First-principles data

## CdTiO3 (Pnma)
Meep, on r2SCAN with the gap of HSE06 results
wire-grid extinction ratio at 248 nm: 35.0 dB
wire-grid transmittance at 248 nm: 36 %

## O$_{12}$RuY$_{6}$ (R$\bar{3}$, #148)
Meep, on r2SCAN with the gap of HSE06 results
wire-grid extinction ratio at 248 nm: 2.3 dB
wire-grid transmittance at 248 nm: 89 %

## Co$_{9}$Ge$_{4}$H$_{2}$ (Fmm2, #42), gap: HSE06, wavelength: 248, period: 100, width: 30, height: 150
Meep, on r2SCAN results
wire-grid extinction ratio at 248 nm: 32.8 dB
wire-grid transmittance at 248 nm: 44 %